Computed values

- tetragonal AgZn2InS4 (I-42m): r²SCAN + SOC undoped conductivity σ divided by scattering time τ at 900 K 0.00069 ×10¹⁸ per Ω m s
- Pt5InAs (P4/mmm): HSE06 + SOC conductivity-to-relaxation-time ratio (undoped, a direction, 300 K) 160 ×10¹⁸ per Ω m s, conductivity-to-relaxation-time ratio (undoped, a direction, 600 K) 160 ×10¹⁸ per Ω m s, conductivity-to-relaxation-time ratio (undoped, a direction, 900 K) 170 ×10¹⁸ per Ω m s, intrinsic c-axis conductivity per unit relaxation time (σ_c/τ) at T = 300 K 260 ×10¹⁸ per Ω m s, intrinsic c-axis conductivity per unit relaxation time (σ_c/τ) at T = 600 K 260 ×10¹⁸ per Ω m s, intrinsic c-axis conductivity per unit relaxation time (σ_c/τ) at T = 900 K 270 ×10¹⁸ per Ω m s